CuC32N8Cl16 in C2/m, monoclinic by r2SCAN+rVV10 shifted to the HSE06 gap → 589 nm refractive index for polarization 28° off the c-axis 1.66, real part of the refractive index at 589 nm with the electric field 22° off the a axis 1.74, n_b(589 nm) 1.88
Ra2MgMoO6 in Fm-3m, at 600 K by r2SCAN → cubic-to-harmonic force ratio in percent at classical thermal displacements 21, 4ph percentage of the scattering rate of heat-carrying modes 10, percent of lattice heat conduction due to interband phonon tunneling 15
HgSn2Br6 in C2/m, monoclinic by r2SCAN+rVV10 → 5d-projected electron count per Hg site in the occupied bands 10, occupied Hg 5d band center relative to the valence band maximum -6.06 eV, 5s-projected electron count per Sn site in the occupied bands 1.9, occupied Sn 5s band center relative to the valence band maximum -4.85 eV, 5p-projected electron count per Sn site in the occupied bands 1.5, 4p-projected electron count per Br site in the occupied bands 5.4
Rb2MgFeH6 in P-3m1, trigonal, at 300 K by r2SCAN → phonon frequency below which 50% of the heat is carried 153 cm-1, phonon frequency below which 90% of the heat is carried 265 cm-1
PtGaO2(10-11) surface in R-3m, rhombohedral, terminated by a half layer of Pt, with O beneath by r2SCAN → γ_surf 2.03 J/m^2
Y4ZnSeS2 in P2/m by r2SCAN → density of states at the Fermi level 0.36 per eV per atom
amorphous Ge35Te36Se29 by r2SCAN with HSE06's shift (remark: a learned potential made the glass) → n(1550 nm) 3.490
Ti2GeN in P63/mmc, hexagonal by r2SCAN → resistivity at 300 K with current parallel to a 15 μΩ-cm, ρ (I ∥ c) at 300 K 42 μΩ-cm
SrAu2S2 in I41/amd, tetragonal by r2SCAN+rVV10 → average Bader charge of Sr 1.57 e, average Bader charge of Au 0.06 e, average Bader charge of S -0.84 e
Ga3NP2 in P3m1, trigonal by OFR2 → E_f -0.31 eV per atom
r-BN in R3m by r2SCAN+rVV10 shifted to the HSE06 gap → photon energy hν at the 1 per micron onset of direct absorption 6.11 eV, computed offset of the absorption onset above the band gap 0.70 eV, photon energy hν at the 10 per micron onset of direct absorption 6.11 eV, α at 589 nm (direct transitions only) 0.00 per μm, ideal solar cell efficiency for a 0.5 μm thick absorber with direct absorption only 0.0 %
Ni7Si8(10-1) surface in P2/m, monoclinic, terminated by a half layer of Ni, with Ni2Si2 beneath by r2SCAN → γ_surf 1.81 J/m^2
Cs4PbFeO6 in Amm2, orthorhombic by r2SCAN+U → maximum local magnetic moment 3.19 μ_B, magnetic polarization J 0.00 T, ferromagnetic stabilization energy relative to the lowest competing magnetic order -6 meV per magnetic atom
Cu2GaAlSe4 in I-42m, (102) surface, ending in Cu2GaAlSe4 over Cu2GaAlSe4 by r2SCAN → outward relaxation of surface Ga atoms relative to the slab center -0.59 Å, outward relaxation of surface Al atoms relative to the slab center -0.69 Å, outward relaxation of surface Cu atoms relative to the slab center -0.55 Å
Sc2CoAu in P4/mmm by r2SCAN → mean atomic volume 17.5 Å^3/atom
RbBe2InF8 in C2/m, monoclinic by r2SCAN → zz component of the Rb electric-field-gradient tensor in its principal axis system -3.92 ×10²¹ V/m², rubidium electric field gradient (EFG) asymmetry parameter 0.32, Rb quadrupolar coupling constant C_Q (absolute value) 12.6 MHz, highest NQR transition frequency for Rb 6.43 MHz, zz component of the Be electric-field-gradient tensor in its principal axis system -0.44 ×10²¹ V/m², beryllium electric field gradient (EFG) asymmetry parameter 0.12
MgAl2O4 in Cmcm, Ni substituting for Al, 1 in 20 by HSE06 → computed width of the largest electronic gap close to E_F 2.713 eV, computed gap between the highest occupied and lowest unoccupied levels 2.713 eV, cell spin magnetic moment 1 μ_B, largest atomic spin magnetic moment 0.893 μ_B
Al3B3As4Sb2 in P3m1, +1.5% biaxial strain in the (0001) plane by WC → computed energy band gap 0.00 eV
K4Re2OCl10 in I4/mmm, tetragonal by r2SCAN+rVV10 → constant-volume specific heat (Cv, 298 K) 0.435 J g⁻¹ K⁻¹
MgTi5Pd6 in Immm, orthorhombic by r2SCAN → 3d-projected electron count per Ti site in the occupied bands 2.8, DOS-weighted average of E − E_F over occupied Ti 3d states -1.90 eV, 4d-projected electron count per Pd site in the occupied bands 9.3, DOS-weighted average of E − E_F over occupied Pd 4d states -3.86 eV
EuCu2Al in R-3m by PBEsol → ⟨v_F⟩ 2.385 10⁵ m/s, degree of spin polarisation around E_F 62.27 %, G_Hill 33.06 GPa, Young's modulus (Voigt–Reuss–Hill average) 84.13 GPa, C11 155.6 GPa, C12 52.08 GPa
LaAg2GeSi in I4mm, +1.2% biaxial strain in the (001) plane by r2SCAN (remark: without LO-TO splitting) → highest Γ-point phonon frequency 347 cm-1
I4/mcm dimolybdenum boride (101) deposited on I4/mmm Ba4As2O(110) by r2SCAN+rVV10 with HSE06 band edges (remark: this method failed a lab check: a barrier's change between two metals on one substrate) → electron injection barrier 0.26 eV, hole injection barrier 0.88 eV
ordered Sc0.5Al0.5N in Pmc21, orthorhombic, O(N), site 2b at 0.5 0.36 0.1 by r2SCAN with HSE06 band edges → zero-phonon line energy E_ZPL for capture of a hole by the defect with charge 0 3.50 eV, lattice reorganization energy λ (h⁺ capture, initial q = 0) 0.70 eV, average phonon energy for hole capture in charge state 0 69 meV, lower bound on the HR factor for hole capture at charge 0 10.2, classical energy barrier for hole capture by multiphonon emission at charge 0 2.80 eV, free-to-bound emission peak (radiative hole capture, initial q = 0) 2.80 eV